Computed values

Ge7Si (space group P-4m2, No. 115), -2.4% equibiaxial strain in (001), other strain components zero by B3LYP (remark: doubtful: the k-mesh, or the interpolation on it, may be too coarse) → computed smallest direct gap 1.804 eV
MgCdSSe (space group P3m1, No. 156), at p = 2 GPa by LDA → computed smallest direct gap 1.567 eV